DFT-r2SCAN predicts that BaGa(BO3)F2 [P63/m] has a bulk over shear modulus of 1.81, a longitudinal sound speed of 5.16 km/s, a transverse sound speed of 2.91 km/s, a mean sound speed of 3.24 km/s, a Debye temperature of 416 K and a minimum lattice thermal conductivity of 1.1 W/(m K).
DFT-r2SCAN predicts that BaPdZn2Ga [Imm2] (remark: metallic, and in good metals electrons carry most of the heat) has a bulk over shear modulus of 3.35, a longitudinal sound speed of 3.26 km/s, a transverse sound speed of 1.51 km/s, a mean sound speed of 1.70 km/s, a Debye temperature of 181 K and a minimum lattice thermal conductivity of 0.45 W/(m K).
r2SCAN+rVV10 predicts that La4Mn3Sb8 [I-42m] (remark: metallic, and in good metals electrons carry most of the heat) has a bulk over shear modulus of 1.66, a longitudinal sound speed of 3.96 km/s, a transverse sound speed of 2.29 km/s, a mean sound speed of 2.54 km/s, a Debye temperature of 249 K and a minimum lattice thermal conductivity of 0.52 W/(m K).
DFT-r2SCAN predicts that Sr2Mg5In5 [Pmmm] (remark: metallic, and in good metals electrons carry most of the heat) has a bulk over shear modulus of 1.95, a longitudinal sound speed of 3.80 km/s, a transverse sound speed of 2.10 km/s, a mean sound speed of 2.34 km/s, a Debye temperature of 231 K and a minimum lattice thermal conductivity of 0.49 W/(m K).